- cubic Rb2NiF6 (rubidium hexafluoronickelate(IV)) in No. 225: HSE06 computed band gap E_g 4.7 eV
- trigonal Ge5Se5SnTe in No. 156, pressure: 1.5 GPa: B3LYP (remark: doubtful: it relaxed to a cell whose proportions differ from the given one's by over 8%) computed lowest direct bandgap 1.620 eV
- defect chalcopyrite zinc gallium selenide in No. 82, r2SCAN-optimized structure: HISS computed smallest direct gap 2.92 eV; vs experiment: band gap 2.2 eV (defect chalcopyrite, 298 K, approximate)
- KMgSb in P4/nmm, holes: r²SCAN with spin–orbit coupling largest ratio of power factor to scattering time at 300 K 6.2 ×10¹⁰ W/(m K² s), largest ratio of power factor to scattering time at 600 K 15 ×10¹⁰ W/(m K² s), largest ratio of power factor to scattering time at 900 K 27 ×10¹⁰ W/(m K² s)
- CsSb(SO4)2 in P212121: r2SCAN convex hull distance ΔE_hull 0.0 meV/atom, cohesive energy per atom 4.28 eV per atom, crystallographic density D_x 3.88 g cm⁻³, E_form (SOC) -1.619 eV per atom
- hexagonal CN6ScSi4Y in No. 186: r2SCAN electric field gradient V_zz at Y -0.187 ×10²¹ V/m², asymmetry parameter η of the Y EFG tensor 0.00, electric field gradient V_zz at Sc -1.04 ×10²¹ V/m², asymmetry parameter η of the Sc EFG tensor 0.00, magnitude of C_Q(Sc) 5.52 MHz, highest ν_NQR(Sc) 1.18 MHz
- orthorhombic Ni3Sc2Ti in No. 71: r2SCAN (remark: metallic, and in good metals electrons carry most of the heat) B/G ratio 2.84, v_l 5.63 km s⁻¹, transverse elastic wave velocity v_t 2.75 km s⁻¹, average acoustic velocity 3.09 km s⁻¹, Debye characteristic temperature 372 K, glass limit of κ_lat 1.0 W/mK
- Heusler Ni2SnZr: vdW-DF-cx heat of formation -0.6 eV per atom
- Mg3CrN4 in Pmn21, holes: r²SCAN with spin–orbit coupling Seebeck coefficient S at T = 600 K and doping concentration 1e+18 cm⁻³ 771 μV K⁻¹, Seebeck coefficient S at T = 600 K and doping concentration 1e+19 cm⁻³ 573 μV K⁻¹, Seebeck coefficient S at T = 600 K and doping concentration 1e+20 cm⁻³ 376 μV K⁻¹, Seebeck coefficient S at T = 600 K and doping concentration 1e+21 cm⁻³ 192 μV K⁻¹
- tetragonal Cs2FRbTe in No. 123: HSE06 computed lowest direct bandgap 2.687 eV
- BaMg4Ag4 in I4/m: r2SCAN hyperbolic window width 0.00 eV, interband ε_2 averaged over 800–2500 nm 34
- monoclinic Li2MgPuS4 in No. 10: r2SCAN largest sphere-integrated spin magnetisation 3.98 Bohr magnetons
- tetragonal Mg4Rh in No. 87: r2SCAN (remark: metallic, and in good metals electrons carry most of the heat) B/G ratio 1.52, v_l 5.38 km s⁻¹, transverse elastic wave velocity v_t 3.18 km s⁻¹, average acoustic velocity 3.53 km s⁻¹, Debye characteristic temperature 394 K, glass limit of κ_lat 0.92 W/mK
- orthorhombic V2P (divanadium phosphide) in No. 62: r2SCAN orientation-averaged linear CTE (100 K) 3.6 ppm/K, orientation-averaged linear CTE (200 K) 6.8 ppm/K, orientation-averaged linear CTE (300 K) 8.1 ppm/K, orientation-averaged linear CTE (400 K) 8.6 ppm/K, orientation-averaged linear CTE (500 K) 8.9 ppm/K, orientation-averaged linear CTE (700 K) 9.3 ppm/K
- tetragonal Bi2HfMgNi2 in No. 122, temperature: 600 K: r2SCAN upper cut-off frequency enclosing 50% of the integrated spectral thermal conductivity κ(ω) 49 cm-1, upper cut-off frequency enclosing 90% of the integrated spectral thermal conductivity κ(ω) 94 cm-1
- rhombohedral BaC2MgO6 in No. 148: HSEsol lowest q = 0 optical phonon frequency ν_opt (minus sign if imaginary) 36.32 cm-1
- tetragonal Ba3MgO9PbU(111) surface in No. 129: r2SCAN (remark: may be polar) E_surf 1.0 J/m^2
- tetragonal LiN2V in No. 122: PBEsol lowest q = 0 optical phonon frequency ν_opt (minus sign if imaginary) 266.3 cm-1, orientationally averaged electronic relative permittivity ε_r,∞ 9.454, directionally averaged long-wavelength refractive index 3.075, Δn (n_e − n_o) 0.471
- cubic HfMgNiPt in No. 216: r2SCAN bare intraband plasma frequency ħω_p 4.09 eV, lowest bare plasma energy over all polarisations 3.98 eV, lowest plasmon energy 14.08 eV, quasi-static Q_LSPR (−ε_1/ε_2) at 633 nm 0.22, solar absorptance of an opaque sample 39 %, visible light transmission (VLT) through a 10 nm film 44 %
- SnGeSi4 in P3m1, +0.8% uniaxial strain along [0001]: SCAN+rVV10 near-Fermi-level density of states (DOS, window half-width ≈ 0.4 eV) 0.078 states/eV per atom
- Y4N3S in P63/mmc: r2SCAN visible light transmission (VLT) through a 10 nm film 93 %, hyperbolic window width 0.43 eV, interband ε_2 averaged over 800–2500 nm 13
- orthorhombic AsRhY in No. 62: r2SCAN average QTAIM charge of Y 1.68 e, average QTAIM charge of Rh -0.75 e, average QTAIM charge of As -0.93 e
- tetragonal AlGaS5 in No. 82: HSE06 computed lowest direct bandgap 2.981 eV, hole effective mass m_h* harmonically averaged over directions 0.918 m_e
- orthorhombic AlC3Y3 in No. 51: r2SCAN resistivity temperature coefficient α at 300 K 0.42 % per K, ρ(77 K) 3.9 μΩ cm, resistivity of a 8 nm nanowire along the most favorable of the three axes at 300 K 39 μΩ cm, 300 K current-weighted mean free path of conduction electrons 7.7 nm, τ_Drude (300 K) 14 fs, electronic thermal conductivity LσT at 300 K (Wiedemann–Franz) 22 W/mK